* Sc3Cu4Ge2 (P-62m, no. 189): r2SCAN scandium 3d occupation number per atom 1.9, centroid of the occupied Sc 3d PDOS (E_F = 0) -1.96 eV, copper 3d occupation number per atom 9.7, centroid of the occupied Cu 3d PDOS (E_F = 0) -3.09 eV, germanium 4s occupation number per atom 1.4, centroid of the occupied Ge 4s PDOS (E_F = 0) -8.84 eV
* Ba3Cu2Ga3 (C2/m, no. 12): r2SCAN gallium 4p occupation number per atom 2.8, centroid of the occupied Ga 4p PDOS (E_F = 0) -1.43 eV
* Cs2Cu2PuO6 (C2/m): r2SCAN+U net magnetization 0.0 μ_B/atom
* K2AuBr7 (I4/mmm, no. 139): r2SCAN+SOC magnitude of the valence-band spin splitting 0.00 meV, valence-band spin-splitting strength α_v 0.00 eV Å, spin-splitting energy ΔE (CB) 0.00 meV, linear spin-splitting coefficient of the conduction band 0.00 eV Å
* Mn3Pt7 (C2/m, no. 12): r2SCAN G 85 GPa, tensile modulus 224 GPa
* tungsten(110) [Pm-3n]/strontium pyrotantalate (010) [Cmcm] interface: r2SCAN+rVV10 shortest interfacial contact distance 2.01 angstrom, interfacial dipole shift 1.49 eV
* LaInO3 (lanthanum indate) (P6_3cm, no. 185), calculated at 600 K: r2SCAN lattice thermal conductivity along the a axis within a single 100 nm grain 3.3 W/m·K, κ_L along b in a single 100 nm grain 3.3 W/m·K, κ_L along c in a single 100 nm grain 3.5 W/m·K
* (100)-oriented KAgSe surface (P4/nmm, no. 129), top layer KAgSe, then KAgSe, from the bulk band edges: HSE06 surface electron affinity χ 2.8 eV
* BaSi2O5 (barium disilicate) (C2/c, no. 15), (001) facet, top layer half a layer of Ba, then O: r2SCAN energy of occupied surface states above the valence band maximum 0.39 eV, unoccupied surface-state position below the conduction band edge 0.97 eV, half the trace of the surface stress tensor (tensile positive) -0.3 N/m
* Cu6TaVS8 (P-4m2, no. 115): r2SCAN+SOC (remark: The undoped crystal's own electrons and holes change the coefficient by 10 μV/K or more up to 10¹⁸ per cm³ at 900 K, and the second set's often at heavier doping and lower temperature too. Those values hang on the gap, and on giving electrons and holes the same relaxation time. r2SCAN usually makes a gap too narrow. HSE06 gives these bands a gap of 2.14 eV) intrinsic σ/τ along the a axis at 600 K 3.2e-05 ×10¹⁸ per Ω m s, intrinsic σ/τ along the a axis at 900 K 0.0039 ×10¹⁸ per Ω m s, relaxation-time-normalized electrical conductivity of the undoped crystal parallel to the c axis at 600 K 3.6e-05 ×10¹⁸ per Ω m s, relaxation-time-normalized electrical conductivity of the undoped crystal parallel to the c axis at 900 K 0.0046 ×10¹⁸ per Ω m s
* Cs2Au2SnS4 (Fddd, no. 70): r2SCAN+rVV10 mean atoms-in-molecules (AIM) charge on Cs 0.82 e, mean atoms-in-molecules (AIM) charge on Au 0.04 e, mean atoms-in-molecules (AIM) charge on Sn 1.52 e, mean atoms-in-molecules (AIM) charge on S -0.81 e
* Mn2NbS6 (C2/m, no. 12): r2SCAN+rVV10 G 19.8 GPa, tensile modulus 51.0 GPa, Poisson coefficient 0.29, crystal density 3.86 g cm⁻³, bulk modulus under hydrostatic loading 32.2 GPa, universal elastic anisotropy index 18
* Hf3ZnN (Cmcm), (010) surface, ending in Zn over 2 Hf: r2SCAN surface energy γ 2.2 J/m^2
* RbAuTe (Pmma): HSE06+SOC intrinsic S at 900 K -220 μV K⁻¹
* Sc5ZrZn3 (P6_3/mcm, no. 193): r2SCAN scandium 3d occupation number per atom 2.0, centroid of the occupied Sc 3d PDOS (E_F = 0) -1.11 eV, zirconium 4d occupation number per atom 3.4, centroid of the occupied Zr 4d PDOS (E_F = 0) -1.21 eV, zinc 3d occupation number per atom 9.9, centroid of the occupied Zn 3d PDOS (E_F = 0) -6.91 eV
* Y2RhSn (P4/mmm, no. 123): r2SCAN Re(ε) at 633 nm -0.14, imaginary permittivity ε″ at 633 nm 22
* Na2AcBiSe4 (P2/m, no. 10): r2SCAN lowest zone-centre optic mode frequency (negative when imaginary) 24.34 cm-1
* (10-10)-oriented Rb2KRhCl6 surface (P-3m1, no. 164), 12.1 Å thick film: rev-vdW-DF2 surface ionization potential (IP) 5.2 eV
* C26H16F8P2 (P-1, no. 2): r2SCAN+rVV10 electron density-of-states effective mass 7.1 m₀, effective density of states in the conduction band at 300 K 4.8e+20 per cm³, energy offset of the second conduction band from the first 0.01 eV, m_h* 4.0 m₀, m_h* (DOS) 6.7 m₀, N_v at 300 K 4.4e+20 per cm³
* NaAlTa(PO4)3 (R3c, no. 161): r2SCAN principal component of the electric field gradient at the phosphorus site -3.64 ×10²¹ V/m², asymmetry parameter of the electric field gradient at P 0.50
* columbite-type magnesium metavanadate, magnesium vacancy, at the allowed chemical potentials that minimize its formation energy: r2SCAN with HSE06 band edges defect formation energy at mid-gap 2.13 eV
* CuFeCr4Se8 (F-43m, no. 216): r2SCAN ΔE_hull 0.0 meV/atom, cohesive energy E_c 3.78 eV per atom, crystal density 5.59 g cm⁻³
* Na3LiCe2O6 (C2/m, no. 12): r2SCAN ΔE_hull 40 meV/atom, cohesive energy E_c 5.16 eV per atom, crystal density 4.55 g cm⁻³
* Ba6Sr8Ir (R-3): r2SCAN calculated E_g^SOC 0.00 eV
* SmCuSn (P6_3/mmc, no. 194): r2SCAN (remark: metallic, and in good metals electrons carry most of the heat) ratio of bulk to shear moduli (K/G) 1.60, longitudinal wave velocity 4.21 km/s, shear wave velocity 2.46 km/s, mean sound velocity v_m 2.73 km/s, Debye temperature (Θ_D) 286 K, theoretical minimum κ_L 0.63 W/m·K
* K2Ni3F8 (C2/m, no. 12), calculated at 300 K: r2SCAN+U a-axis phonon thermal conductivity κ_ph 2.3 W/m·K, κ_L along b 3.5 W/m·K, κ_L,c 3.8 W/m·K
* AlN (aluminum nitride), defect pair of yttrium substituting for aluminum and a nitrogen interstitial: HSE06 metastable (1−/2−) charge transition level above the VBM 5.49 eV, metastable (1−/2−) charge transition level below the CBM 0.11 eV, metastable (2−/3−) charge transition level above the VBM 4.17 eV, metastable (2−/3−) charge transition level below the CBM 1.43 eV
* MgRh2Zn3 (P2_1/m, no. 11): r2SCAN D(E_F) 0.38 per eV per atom
* ScPt2 (C2/m, no. 12): r2SCAN L* value 77, colour parameter a* 1, b* value 3, C* 3
* Ag (Fm-3m): SCAN modulus of elasticity in shear (isotropic) 31.0 GPa, E (polycrystalline average) 85.0 GPa, isotropic transverse contraction ratio 0.371, elastic stiffness coefficient c11 132 GPa, elastic stiffness coefficient c12 98.2 GPa, elastic stiffness coefficient c13 98.2 GPa [measured: shear modulus 30.3 GPa (293 K, isotropic aggregate), Young's modulus 76 GPa (fcc, annealed), Poisson's ratio 0.367 (isotropic), C11 123 GPa, C12 93.4 GPa (single crystal, 293 K)]
* Hf3Te2(001) [I4/mmm]/LaCuO2(01-12) [R-3m] interface: r2SCAN+rVV10 shortest interfacial contact distance 3.43 angstrom, interfacial dipole shift 0.171 eV
* CuAgZnSiSTe3 (P1, no. 1): r2SCAN lowest zone-centre optic mode frequency (negative when imaginary) 44.22 cm-1